PtSi (Fm-3m) / PET-OMAD-S (machine-learned potential) / unit cell volume (Z = 4) 124.1 Å³